Crystal	Functional	Energy separation between the two highest valence bands [eV]
Tutton's salt Cs2Mg(SO4)2·6H2O	r2SCAN meta-GGA	0.00